Simulation summary

Calculations on KTl2WCl8 (P2/m) with r²SCAN+U+rVV10 yield a net spin moment of 0.00 Bohr magnetons per atom.

Calculations on Y3Tl (Pm-3m) with DFT (r2SCAN) yield a net spin moment of 0.47 Bohr magnetons per atom.

Calculations on Na3In3RhO8 (R-3m) with DFT (r2SCAN) yield a net spin moment of 0.07 Bohr magnetons per atom.

Calculations on CuSiO3 (Pmma) (under biaxial strain of -0.5% in the (001) plane) with r²SCAN-L (remark: not the ground state) yield a net spin moment of 0.20 Bohr magnetons per atom.